{"compound": "ZnNi3O7", "space_group": "R-3", "method": "DFT (r2SCAN)", "r2SCAN gap without the coupling [eV]": 1.23}
{"compound": "Rb3HfF7", "space_group": "#8", "method": "DFT (r2SCAN)", "r2SCAN gap without the coupling [eV]": 6.74}
{"compound": "Cs2C2", "space_group": "P-62m", "method": "DFT (r2SCAN)", "r2SCAN gap without the coupling [eV]": 3.29}
{"compound": "Ba3V2S8", "space_group": "#166", "method": "DFT (r2SCAN)", "r2SCAN gap without the coupling [eV]": 1.48}
{"compound": "K2La(NO3)5·2H2O", "space_group": "Fdd2", "method": "DFT (r2SCAN)", "r2SCAN gap without the coupling [eV]": 4.12}
{"compound": "SrMg2Bi2", "space_group": "C2/m", "method": "DFT (r2SCAN)", "r2SCAN gap without the coupling [eV]": 0.40}
{"compound": "Ba2SrB6O12", "space_group": "#167", "method": "DFT (r2SCAN)", "r2SCAN gap without the coupling [eV]": 5.37}
{"compound": "(C4H10N2)(C6H6O2)", "space_group": "#2", "method": "DFT (r2SCAN)", "r2SCAN gap without the coupling [eV]": 3.34}